ordered LiMg0.5Zn0.5As (P-4m2), 2 + 2 superlattice by PET-OMat-S (machine-learned potential) → volume per atom 18.8 Å^3/atom
Ti6HfAl (P-3m1), 2 + 2 superlattice by GGA-PBEsol → volume per atom 17.1 Å^3/atom
MgSn (Pm-3m) by PBEsol+U → volume per atom 23.6 Å^3/atom
ordered Cd0.5Zn0.5Se0.75Te0.25 (C2) by LDA → volume per atom 25.8 Å^3/atom
Fe4GaZn (P-1) by GGA-PBEsol → volume per atom 11.7 Å^3/atom
Ti2Ni4ZnAl (P-3m1) by HSE → volume per atom 13.0 Å^3/atom
SrZnGa2S5 (P1) by r²SCAN → volume per atom 23.4 Å^3/atom
AgZnSH (R-3m) by optB88-vdW → volume per atom 15.7 Å^3/atom